First-principles data

## Co2Se3 in R-3c
DFT (PBEsol) results
unit cell volume (hexagonal axes): 476.8 Å³
number of formula units Z: 6

## InSb
DFT (r2SCAN) results
unit cell volume: 281.9 Å³
number of formula units Z: 4

## cubic perovskite RbMnCl3
r2SCAN+U results
unit cell volume (5 atoms): 130.4 Å³

## In4TaNb3O16 in C2
DFT (r2SCAN) results
unit cell volume: 584.0 Å³
number of atoms in the cell: 48
volume per atom: 12.17 Å³

## TaPd5 in C2/m
DFT (PBEsol) results
unit cell volume (12 atoms): 177.8 Å³

## Fe3Pt4Ga in P4/mmm
DFT (r2SCAN) results
unit cell volume (Z = 1): 112.9 Å³

## RbCaSb in P4/nmm
DFT (PBEsol) results
unit cell volume: 238.8 Å³
number of formula units Z: 2

## Rb3AuClF in P21/m
r2SCAN+rVV10 results
unit cell volume (Z = 2): 386.9 Å³